Simulation summary

Q: What does r2SCAN meta-GGA give for rhombohedral Pu7O12 (plutonium oxide) in R-3, #148?
A: The unit cell volume (hexagonal axes) is 859.0 Å³ and the number of formula units Z is 3.

Task: estimate the OFR2 result for V5Nb3 in P4/mmm.
Answer: cell volume V 118.9 Å³ and number of formula units Z 1

Task: estimate the r2SCAN+rVV10 result for rhombohedral lead niobate in R3m, #160.
Answer: cell volume V (hexagonal axes, 81 atoms) 1089 Å³

Q: What does rev-vdW-DF2 give for trigonal TiMo2S6 (titanium molybdenum sulfide) in P-31m, #162?
A: The unit cell volume is 159.8 Å³ and the number of formula units Z is 1.

Q: What does SG4 give for tetragonal intermetallic CaYIr2 in P4/mmm, #123?
A: The unit-cell volume is 76.82 Å³ and the number of atoms in the cell is 4.

Q: What does DFT (PBEsol) give for trigonal intermetallic Ag2Al7 in P-31m, #162?
A: The volume of the unit cell is 146.7 Å³, the number of atoms in the cell is 9 and the volume per atom is 16.30 Å³.

Q: What does GFN1-xTB (tight binding) give for trigonal SnSi11 (tin silicide) in P3m1, #156?
A: The unit-cell volume (12 atoms) is 272.3 Å³.

Q: What does DFT (PBEsol) give for cubic Mg4Ag3PtSb4 (magnesium silver platinum antimonide) in P-43m, #215?
A: The unit cell volume is 264.0 Å³ and the number of atoms in the cell is 12.

Task: estimate the PW91 result for tetragonal CdAs2 (cadmium diarsenide) in I4122, #98.
Answer: volume of the conventional unit cell (12 atoms) 320.4 Å³ and volume per atom 26.70 Å³

Task: estimate the rVV10 result for SrPbO2 in Pmc21.
Answer: unit cell volume 144.7 Å³, number of formula units Z 2 and volume per atom 18.09 Å³

Q: What does vdW-DF-cx give for trigonal Zn4S3Se in P3m1, #156?
A: The unit-cell volume (8 atoms) is 161.8 Å³ and the volume per atom is 20.22 Å³.

Q: What does r2SCAN meta-GGA give for hexagonal HfNi6Si4 (hafnium nickel silicide) in P-6m2, #187?
A: The unit-cell volume (Z = 1) is 131.4 Å³.